Calculated properties

Crystal; Symmetry; Method; Result
SbAs₄P₃; R3m; DFT-PBEsol; "unit cell volume (hexagonal axes, Z = 3) 496.8 Å³; volume per atom 20.70 Å³"
caesium bismuthide (Cs₃Bi); Fm3̄m; SCAN; unit cell volume (16 atoms) 810.4 Å³
Hf₂TaSi₂Ge; Cmmm; DFT-r2SCAN; "unit cell volume 205.7 Å³; number of atoms in the cell 12"
Pd₆Pt₂Ag; Immm; DFT-PBEsol; unit cell volume (Z = 2) 267.0 Å³